DFT results

Q: What does hybrid DFT (HSE06) give for HfZrAs2Te2 (Imm2)?
A: The calculated band gap in the presence of spin-orbit coupling is 0.00 eV.

Task: estimate the r2SCAN+D3(BJ)-ATM result for the CaPdCd (010) surface (Pnma) (d_slab = 8.6 Å) (remark: doubtful).
Answer: density of states within about 0.2 eV of the Fermi energy 0.434 states/eV per atom

Q: What does DFT (r2SCAN) give for RhBiSb (P21/c)?
A: The imaginary part of the dielectric constant due to interband transitions at 3 eV is 25 and the imaginary part of the dielectric constant due to interband transitions at 5 eV is 8.5.

Task: estimate the DFT (r2SCAN) result for Ti12Nb6Ir (R-3).
Answer: free-carrier plasma energy without interband screening 1.77 eV, minimum Drude plasma frequency over polarization directions 1.52 eV, first (lowest) plasmon energy 19.40 eV, localized surface plasmon resonance quality factor −ε1/ε2 at 633 nm 0.19, absorptance averaged over the solar spectrum in the opaque limit 35 % and daylight transmittance of a 10 nm film 15 %

Q: What does DFT (r2SCAN) give for recoil-free γ-ray resonance absorption by ruthenium-99 in Ta2Ru6B (Fm-3m)?
A: The isomer shift at Ru nuclei with respect to a metallic Ru absorber is -0.02 mm/s, the quadrupole coupling eQV_zz at the Ru site is -0.51 mm/s, the principal component of the electric field gradient at the ruthenium site is -6.53 ×10²¹ V/m² and the ruthenium electric field gradient (EFG) asymmetry parameter is 0.00.

Task: estimate the DFT (r2SCAN) result for Ti2TaRh (P4/mmm).
Answer: shear modulus 71.5 GPa, Young's modulus 189 GPa, negative ratio of transverse to axial strain 0.32, ρ 9.85 g/cm³, hydrostatic bulk modulus 179 GPa and elastic anisotropy index Aᵁ 0.43

Task: estimate the PBEsol+DMFT result for L12 PtNi3 (Pm-3m) (+0.5% biaxial strain in the (001) plane).
Answer: calculated bandgap 0.0 eV

Q: What does PBE0 give for CsRbCaH4 (I4mm) (+4.5% [100]/[001] shear strain)?
A: The calculated bandgap is 4.9 eV.

Task: estimate the DFT (PBEsol) result for InAl4Sb5 (Cm) (remark: doubtful).
Answer: static dielectric constant 14

Q: What does DFT (r2SCAN) give for TiSnBO3N (P3)?
A: The calculated bandgap is 1.8 eV.

Q: What does DFT (r2SCAN) give for the Ga8GeAs6Te (110) surface (F-43m)?
A: The surface energy is 0.6 J m-2.

Q: What does AMSET without the carriers' screening of phonons (r2SCAN's bands fitted to HSE06's, with spin-orbit coupling) give for Cu2TiSe3 (C222) (temperature: 600, bands: hse06, carriers: holes, doping: 19)?
A: The AMSET-calculated hole mobility μh at 600 K is 6 cm²/Vs, the hole mobility μh at 600 K along the second-highest-mobility axis (AMSET) is 5 cm²/Vs, the fraction of hole scattering due to polar phonons in the pure crystal at 600 K is 92 %, the 1/τ_POP (holes, pure crystal, 600 K) is 115.8 per ps, the μh (p = 10¹⁹ cm⁻³, 600 K, AMSET) is 4 cm²/Vs and the AMSET electrical conductivity at 600 K for a hole concentration of 10¹⁹ cm⁻³ is 6 S/cm.

Task: estimate the DFT (r2SCAN) result for Zr2VN2 (C2/m).
Answer: density of states at the Fermi level 0.38 per eV per atom

Task: estimate the r2SCAN+rVV10 shifted to the HSE06 gap result for C5H4N2O3S2 (P-1).
Answer: refractive index (589 nm, 45° from c) 1.60, real part of the refractive index at 589 nm with the electric field 37° off the a axis 2.19 and refractive index n at 30° from [010] (λ = 589 nm) 2.28

Task: estimate the CAM-B3LYP result for RbCsSe (P4/nmm).
Answer: calculated bandgap 5.1 eV

Q: What does DFT (r2SCAN) give for AgIr2Cu (P4/mmm)?
A: The resistivity–mean free path product in the basal plane is 4.301 10⁻¹⁶ Ω m² and the c-axis resistivity scaling figure of merit (ρ0λ) is 10.99 10⁻¹⁶ Ω m².